With PET-OMat-S (machine-learned potential), we obtain for NbNiAl2 (space group I-4m2) a volume of the unit cell (8 atoms) of 118.6 Å³. With HSE, we obtain for trigonal Ga4AlBP6 (space group P3m1, #156) a cell volume of 226.7 Å³ and a number of atoms in the cell of 12. Calculations on rhombohedral KCaI3 (space group R3c, #161) with r2SCAN+rVV10 yield a volume of the conventional unit cell (hexagonal axes, Z = 6) of 1285 Å³ and a volume per atom of 42.82 Å³. Calculations on rhombohedral GaS (space group R3m, #160) with rev-vdW-DF2 yield a cell volume V (hexagonal axes, Z = 6) of 261.9 Å³. With GGA-PBEsol, we obtain for tetragonal BaCa2Al (space group P4/mmm, #123) a volume of the unit cell (Z = 1) of 143.9 Å³. With SevenNet-0 (machine-learned potential), we obtain for CaBiPO6 (space group P312) a unit cell volume (9 atoms) of 115.6 Å³. Calculations on tetragonal La2Cr2B3 (space group P-42m, #111) with r²SCAN yield a volume of the unit cell (Z = 4) of 520.8 Å³. With r²SCAN, we obtain for orthorhombic SrMg4Se5 (space group Imm2, #44) a volume of the conventional unit cell (Z = 2) of 560.6 Å³.